r2SCAN meta-GGA predicts that cubic MgNi6CuN2 (space group Fm-3m, no. 225) has a unit-cell volume (Z = 4) of 417.6 Å³.
r2SCAN meta-GGA predicts that orthorhombic Ni2MnGe (space group Cmcm, no. 63) has a unit cell volume of 202.1 Å³, a number of formula units Z of 4 and a volume per atom of 12.63 Å³.
MACE-MPA-0 (machine-learned potential) predicts that tetragonal Co2Al (space group I4/mcm, no. 140) has a cell volume V of 145.8 Å³, a number of atoms in the cell of 12 and a volume per atom of 12.15 Å³.
r²SCAN+rVV10 predicts that orthorhombic MoTcBr7 (space group Amm2, no. 38) has a unit cell volume of 1110 Å³ and a number of atoms in the cell of 36.
DFT (PBEsol) gives trigonal CsTa3O6(SeO3)2 (space group P-3m1, no. 164) a conventional cell volume of 284.0 Å³ and a number of atoms in the cell of 18.
HSE06 hybrid DFT predicts that V5Tc5O24 (space group C2) has a unit cell volume (68 atoms) of 1106 Å³.
DFT (PBEsol) gives tetragonal V5WRu4 (space group P4/mmm, no. 123) a cell volume V (10 atoms) of 133.4 Å³.
r2SCAN meta-GGA gives orthorhombic Au6Sn2Bi3Sb (space group Amm2, no. 38) a volume of the conventional unit cell (Z = 2) of 586.3 Å³.
r2SCAN meta-GGA gives hexagonal Sr2Zn2O(BO3)2 (space group P-6, no. 174) a volume of the unit cell (Z = 1) of 175.1 Å³ and a volume per atom of 13.47 Å³.
r²SCAN+rVV10 gives tetragonal WReTe2 (space group P-4m2, no. 115) a unit cell volume of 99.96 Å³ and a number of formula units Z of 1.
r2SCAN meta-GGA predicts that ZrAu2Al (space group P63/mmc) has a cell volume (Z = 2) of 147.8 Å³.
PET-OMAD-S (machine-learned potential) predicts that hexagonal ZrMoN2 (space group P-6, no. 174) has a conventional cell volume of 138.5 Å³ and a number of atoms in the cell of 12.
r2SCAN meta-GGA gives tetragonal SnGe2SiSe8 (space group P-4, no. 81) a cell volume V (12 atoms) of 346.0 Å³.
MACE-MPA-0 (machine-learned potential) gives Cs4AuBr3 (space group Cmmm) a volume of the conventional unit cell (16 atoms) of 784.5 Å³.
r²SCAN+rVV10 predicts that orthorhombic MgSbF5 (space group Cmcm, no. 63) has a unit cell volume (28 atoms) of 363.4 Å³.
r2SCAN meta-GGA predicts that monoclinic Ba2Zn2Pb (space group C2/c, no. 15) has a unit cell volume of 635.2 Å³ and a number of atoms in the cell of 20.
HSE06 hybrid DFT gives cubic Sc5AgSe8 (space group F-43m, no. 216) a volume of the conventional unit cell (56 atoms) of 1422 Å³.
r2SCAN meta-GGA gives NiCuAl3 (space group I4mm) a conventional cell volume of 131.5 Å³ and a number of formula units Z of 2.
DFT-LDA predicts that trigonal HgB2Si8N8 (space group P-3m1, no. 164) has a conventional cell volume (Z = 1) of 344.6 Å³.
r2SCAN meta-GGA gives tetragonal Ta4BeGa (space group P4/mcc, no. 124) a unit cell volume of 188.5 Å³, a number of atoms in the cell of 12 and a volume per atom of 15.71 Å³.
r2SCAN meta-GGA gives RhSn2 (space group Fm-3m) a volume of the unit cell (Z = 4) of 255.9 Å³.
DFT (PBEsol) gives rhombohedral BiMn2SbO6 (space group R3, no. 146) a unit cell volume (hexagonal axes, Z = 3) of 361.9 Å³ and a volume per atom of 12.06 Å³.
r2SCAN meta-GGA predicts that Y6Zn2Ga (space group Immm) has a conventional cell volume (36 atoms) of 959.8 Å³.
DFT (PBEsol) gives Ru2CoNiPt4 (space group R-3m) a volume of the conventional unit cell (hexagonal axes) of 333.2 Å³ and a number of atoms in the cell of 24.
DFT (PBEsol) predicts that trigonal NbCrSi (space group P3m1, no. 156) has a volume of the conventional unit cell of 43.93 Å³ and a number of formula units Z of 1.
DFT (PBEsol) gives monoclinic Fe3Pd2Pt4Ni3 (space group P2/m, no. 10) a volume of the conventional unit cell (Z = 1) of 157.3 Å³ and a volume per atom of 13.11 Å³.
DFT (PBE) predicts that orthorhombic MnSnO4 (space group Cmmm, no. 65) has a unit cell volume of 132.8 Å³ and a number of formula units Z of 2.
DFT (PBEsol) predicts that orthorhombic SrCaMg4Si2Sn2 (space group Amm2, no. 38) has a cell volume V of 484.7 Å³ and a number of formula units Z of 2.
PET-OMat-S (machine-learned potential) predicts that orthorhombic Fe5Ni6Ge (space group Immm, no. 71) has a unit-cell volume (24 atoms) of 272.5 Å³ and a volume per atom of 11.35 Å³.
DFT (PBEsol) gives Zr2ON2 (space group Pnma) a volume of the unit cell (20 atoms) of 221.0 Å³.
HSE06 hybrid DFT gives tetragonal TiPtHg (space group P4/nmm, no. 129) a unit cell volume (6 atoms) of 106.8 Å³.
GFN1-xTB (tight binding) predicts that SnGe2Si2 (space group Imm2) has a unit cell volume of 494.5 Å³ and a number of formula units Z of 4.